Simulation summary

Formula & Space group & Functional & Volume of the unit cell (hexagonal axes) [Å³] & Number of formula units Z \\
\hline
HfSn intermetallic & #166 & WC & 131.4 & 3 \\